Ba3ZrF10 (Cmcm), at 300 K | r2SCAN | κ_L: 0.95 W/m·K | isotope-pure lattice thermal conductivity (LTC): 0.95 W/m·K | lattice thermal conductivity at a grain size of 100 nm: 0.89 W/m·K | phonon thermal diffusivity: 0.41 mm²/s | isochoric heat capacity Cv: 2.31 MJ/(m³ K) | anharmonic phonon linewidth as a percentage of phonon frequency (weighted by heat capacity): 7.0
monoclinic AgSnTeO₆ (C2/c, no. 15), at 600 kelvin | r2SCAN | κ_L: 3.4 W/m·K | isotope-pure lattice thermal conductivity (LTC): 3.4 W/m·K | lattice thermal conductivity at a grain size of 100 nm: 2.7 W/m·K | phonon thermal diffusivity: 1.2 mm²/s | isochoric heat capacity Cv: 2.94 MJ/(m³ K) | anharmonic phonon linewidth as a percentage of phonon frequency (weighted by heat capacity): 2.4
tetragonal CuGa₃As₂Se₂ (P-4m2, no. 115), at 600 kelvin | r2SCAN | κ_L: 4.8 W/m·K | isotope-pure lattice thermal conductivity (LTC): 4.8 W/m·K | lattice thermal conductivity at a grain size of 100 nm: 2.8 W/m·K | phonon thermal diffusivity: 2.6 mm²/s | isochoric heat capacity Cv: 1.83 MJ/(m³ K) | anharmonic phonon linewidth as a percentage of phonon frequency (weighted by heat capacity): 3.1
Ba3In(BO3)3 (R-3), at 300 K | r2SCAN | phonon thermal conductivity along the a axis: 2.3 W/m·K | b-axis lattice thermal conductivity: 2.3 W/m·K | lattice thermal conductivity along the c axis: 3.0 W/m·K
orthorhombic CaAl₄Te₇ (Pmn2₁, no. 31), at 300 kelvin | r2SCAN+rVV10 | phonon thermal conductivity along the a axis: 1.0 W/m·K | b-axis lattice thermal conductivity: 1.8 W/m·K | lattice thermal conductivity along the c axis: 1.9 W/m·K
CsI2Br (Pnma), at 300 K | r2SCAN+rVV10 | phonon thermal conductivity along the a axis: 0.35 W/m·K | b-axis lattice thermal conductivity: 0.32 W/m·K | lattice thermal conductivity along the c axis: 0.33 W/m·K
rhombohedral InZr₃F₁₅ (R-3c, no. 167), at 300 kelvin | r2SCAN | κ_L: 2.6 W/m·K | isotope-pure lattice thermal conductivity (LTC): 2.6 W/m·K | lattice thermal conductivity at a grain size of 100 nm: 2.4 W/m·K | phonon thermal diffusivity: 0.95 mm²/s | isochoric heat capacity Cv: 2.77 MJ/(m³ K) | anharmonic phonon linewidth as a percentage of phonon frequency (weighted by heat capacity): 3.6
orthorhombic titanium nitride fluoride (Pmmn, no. 59), at 300 kelvin | r2SCAN+rVV10 | κ_L: 10 W/m·K | isotope-pure lattice thermal conductivity (LTC): 11 W/m·K | lattice thermal conductivity at a grain size of 100 nm: 7.5 W/m·K | phonon thermal diffusivity: 3.8 mm²/s | isochoric heat capacity Cv: 2.74 MJ/(m³ K) | anharmonic phonon linewidth as a percentage of phonon frequency (weighted by heat capacity): 3.7
monoclinic SrYScTe₄ (P2/m, no. 10), at 600 kelvin | r2SCAN+rVV10 | phonon thermal conductivity along the a axis: 1.8 W/m·K | b-axis lattice thermal conductivity: 1.9 W/m·K | lattice thermal conductivity along the c axis: 1.2 W/m·K
monoclinic FeZr₂S₄ (Cm, no. 8), at 600 kelvin | r2SCAN | phonon thermal conductivity along the a axis: 4.2 W/m·K | b-axis lattice thermal conductivity: 6.8 W/m·K | lattice thermal conductivity along the c axis: 5.3 W/m·K
orthorhombic AgTa₃O₈ (Ibam, no. 72), at 600 kelvin | r2SCAN | phonon thermal conductivity along the a axis: 2.4 W/m·K | b-axis lattice thermal conductivity: 2.0 W/m·K | lattice thermal conductivity along the c axis: 2.1 W/m·K
orthorhombic cesium triborate (P2₁2₁2₁, no. 19), at 300 kelvin | r2SCAN | κ_L: 1.3 W/m·K | lattice thermal conductivity at a grain size of 100 nm: 1.2 W/m·K | phonon thermal diffusivity: 0.78 mm²/s | isochoric heat capacity Cv: 1.66 MJ/(m³ K)
Gd2Si2O7 (P21/c), at 600 K | r2SCAN | phonon thermal conductivity along the a axis: 1.6 W/m·K | b-axis lattice thermal conductivity: 1.9 W/m·K | lattice thermal conductivity along the c axis: 1.8 W/m·K
monoclinic Hf₂ZrNi₄As₄ (Pm, no. 6), at 600 kelvin | r2SCAN (remark: metallic, and in good metals electrons carry most of the heat; the lattice part leaves out scattering by electrons, so may be too high) | phonon thermal conductivity along the a axis: 1.6 W/m·K | b-axis lattice thermal conductivity: 2.6 W/m·K | lattice thermal conductivity along the c axis: 2.2 W/m·K
Sr4RhNbO8 (Cmmm), at 300 K | r2SCAN | κ_L: 3.4 W/m·K | isotope-pure lattice thermal conductivity (LTC): 3.4 W/m·K | lattice thermal conductivity at a grain size of 100 nm: 2.7 W/m·K | phonon thermal diffusivity: 1.4 mm²/s | isochoric heat capacity Cv: 2.41 MJ/(m³ K) | anharmonic phonon linewidth as a percentage of phonon frequency (weighted by heat capacity): 3.5
rhombohedral Ba₃Ga(BO₃)₃ (R-3, no. 148), at 300 kelvin | r2SCAN | phonon thermal conductivity along the a axis: 2.7 W/m·K | b-axis lattice thermal conductivity: 2.7 W/m·K | lattice thermal conductivity along the c axis: 3.7 W/m·K
hexagonal V₃AsTe₃ (P6₃/m, no. 176), at 600 kelvin | r2SCAN | phonon thermal conductivity along the a axis: 1.6 W/m·K | b-axis lattice thermal conductivity: 1.6 W/m·K | lattice thermal conductivity along the c axis: 2.8 W/m·K
kesterite-type copper zinc germanium sulfide, at 300 kelvin | r2SCAN | κ_L: 8.3 W/m·K | isotope-pure lattice thermal conductivity (LTC): 8.3 W/m·K | lattice thermal conductivity at a grain size of 100 nm: 3.5 W/m·K | phonon thermal diffusivity: 4.1 mm²/s | isochoric heat capacity Cv: 2.01 MJ/(m³ K) | anharmonic phonon linewidth as a percentage of phonon frequency (weighted by heat capacity): 2.9
hexagonal WTeSe (P-6m2, no. 187), at 300 kelvin | r2SCAN+rVV10 | κ_L: 23 W/m·K | isotope-pure lattice thermal conductivity (LTC): 24 W/m·K | lattice thermal conductivity at a grain size of 100 nm: 11 W/m·K | phonon thermal diffusivity: 14 mm²/s | isochoric heat capacity Cv: 1.70 MJ/(m³ K) | anharmonic phonon linewidth as a percentage of phonon frequency (weighted by heat capacity): 0.28
trigonal CaMnRuO₆ (P312, no. 149), at 300 kelvin | r2SCAN+U (remark: metallic, and in good metals electrons carry most of the heat; the lattice part leaves out scattering by electrons, so may be too high) | phonon thermal conductivity along the a axis: 6.3 W/m·K | b-axis lattice thermal conductivity: 6.3 W/m·K | lattice thermal conductivity along the c axis: 3.1 W/m·K
triclinic In₂O(PO₄) (P-1, no. 2), at 600 kelvin | r2SCAN | phonon thermal conductivity along the a axis: 2.1 W/m·K | b-axis lattice thermal conductivity: 2.4 W/m·K | lattice thermal conductivity along the c axis: 1.7 W/m·K
monoclinic CrPSe₄ (C2/m, no. 12), at 600 kelvin | r2SCAN+rVV10 | κ_L: 2.2 W/m·K | isotope-pure lattice thermal conductivity (LTC): 2.3 W/m·K | lattice thermal conductivity at a grain size of 100 nm: 1.6 W/m·K | phonon thermal diffusivity: 1.3 mm²/s | isochoric heat capacity Cv: 1.72 MJ/(m³ K) | anharmonic phonon linewidth as a percentage of phonon frequency (weighted by heat capacity): 2.2
trigonal MnGeTeO₆ (P-31c, no. 163), at 300 kelvin | r2SCAN+U | phonon thermal conductivity along the a axis: 13 W/m·K | b-axis lattice thermal conductivity: 13 W/m·K | lattice thermal conductivity along the c axis: 5.6 W/m·K
orthorhombic NaLuCl₄ (Pbcn, no. 60), at 300 kelvin | r2SCAN+rVV10 | phonon thermal conductivity along the a axis: 0.70 W/m·K | b-axis lattice thermal conductivity: 0.58 W/m·K | lattice thermal conductivity along the c axis: 0.97 W/m·K